Calculations on MnO$_{6}$Ra$_{2}$W (Fm$\bar{3}$m) with HSE06 hybrid DFT yield a calculated band gap E$_{g}$ of 3.6 eV.